First-principles data

ZnNiF4 [I-4, tetragonal] / PET-OMat-S (machine-learned potential) / softest optical mode frequency at q = 0 (negative if unstable): 87.04 cm⁻¹
TiCdTeO6 [P312, trigonal] / HSE06 / softest optical mode frequency at q = 0 (negative if unstable): 93.95 cm⁻¹
YRh/diamond(111) Schottky junction / r2SCAN / specific interface energy γi: 2.81 J m⁻²
CaNi4In2 [I4/mcm] / r2SCAN / spectral width of the indefinite-permittivity range: 0.00 eV / interband ε2 averaged over 800–2500 nm: 38
LaNaSe2 [R-3m, rhombohedral] / r2SCAN / volume per atom: 28.5 Å³/atom
CaN2F2 [C2/m, monoclinic] / r²SCAN+rVV10 / hole mass 18° off the bc-plane normal: 12 m0 / hole mass along the b-axis: 15 m0 / hole band mass in a direction inclined at 18° to [001]: 18 m0
WNiMg2O6 [R3, rhombohedral] / r²SCAN+U / K0: 169 GPa
ZnV [P4/mmm, tetragonal] / r2SCAN / V-site Vzz: -0.86 ×10²¹ V/m² / electric field gradient asymmetry η at the vanadium nucleus: 0.00 / size of the V NMR quadrupolar coupling CQ: 1.08 MHz / highest zero-field quadrupole resonance frequency of the V nuclei: 0.231 MHz / Zn-site Vzz: -6.11 ×10²¹ V/m² / electric field gradient asymmetry η at the zinc nucleus: 0.00
alpha-cristobalite GeO2 [P41212, tetragonal], Al on the Ge site / r²SCAN with HSE06 band edges (remark: further charges may be stable) / emission linewidth at room temperature for electron capture by the 0 charge state: 0.72 eV
SnZnCu2S4 [Pmn21, orthorhombic], hole carriers / HSE06+SOC / maximum power factor divided by relaxation time at room temperature: 9.5 ×10¹⁰ W/(m K² s) / maximum power factor divided by relaxation time at 600 K: 28 ×10¹⁰ W/(m K² s) / maximum power factor divided by relaxation time at 900 K: 48 ×10¹⁰ W/(m K² s)
SnHgCuAgS4 [I-4, tetragonal] / r2SCAN / softest optical mode frequency at q = 0 (negative if unstable): 32.26 cm⁻¹
NpKRb2O4 [C2/m, monoclinic] / r2SCAN / volume per atom: 18.4 Å³/atom
Pd5Ti2 [C2/c, monoclinic] / MEAM (force field) (remark: without LO-TO splitting) / maximum zone-center phonon frequency (no LO-TO splitting): 291 cm⁻¹
InGaZnO4, As migration by the interstitial mechanism, ordered crystalline, charge +3 / HSE06 (remark: this method missed its lab check) / migration barrier along [0 1 0]: 1.46 eV
CsCl-type LiAu [Pm-3m] / r2SCAN / real part of the dielectric constant at a wavelength of 633 nm: -25 / imaginary dielectric function ε2(633 nm): 16
GaZnAgSe3 (010) [Cm, monoclinic], film thickness 4.0 Å / HSE06 / calculated band gap Eg: 2.87 eV
MgInAlSe4 [I-4] / r2SCAN / volume per atom: 27.4 Å³/atom
HgAg2SiTe2Se2 [C2, monoclinic] / r²SCAN+rVV10 / Ag-site Vzz: -6.76 ×10²¹ V/m² / electric field gradient asymmetry η at the silver nucleus: 0.70 / Si-site Vzz: -1.04 ×10²¹ V/m² / electric field gradient asymmetry η at the silicon nucleus: 0.48 / Te-site Vzz: -38.2 ×10²¹ V/m² / electric field gradient asymmetry η at the tellurium nucleus: 0.80
NiYBC [P4/nmm, tetragonal] / r2SCAN / phonon energy at which the cumulative resistivity at 77 K reaches 50% of its total: 19 meV
Ba2CaPdO6 [Fm-3m] / r2SCAN / Ba-site Vzz: -0.01 ×10²¹ V/m² / Ca-site Vzz: 0.00 ×10²¹ V/m² / O-site Vzz: 8.79 ×10²¹ V/m² / electric field gradient asymmetry η at the oxygen nucleus: 0.01 / size of the O NMR quadrupolar coupling CQ: 5.44 MHz / highest zero-field quadrupole resonance frequency of the O nuclei: 1.63 MHz
SnPt3Rh2 [Fddd, orthorhombic] / r2SCAN / volume per atom: 15.5 Å³/atom
Zn3Sr4Si [Pmm2, orthorhombic] / r2SCAN / Drude plasma frequency: 2.65 eV / √⟨v_F²⟩: 3.59 ×10⁵ m/s / interconnect figure of merit ρλ: 27.8 ×10⁻¹⁶ Ω m² / lowest plasma frequency ωp: 1.25 eV / max. plasma freq.: 3.38 eV / product of bulk resistivity and mean free path (ρ0λ) along the optimal axis: 18.3 ×10⁻¹⁶ Ω m²
TaIrSr2O6 [C2/m, monoclinic] / r2SCAN / E_hull: 11 meV/atom / crystal binding energy relative to isolated atoms: 6.25 eV/atom / density: 8.48 g/cm^3 / E_form (SOC): -2.685 eV/atom
AlPdNaF6 [P-31c, trigonal] / r2SCAN / m* of holes parallel to the (001) plane: 13 m0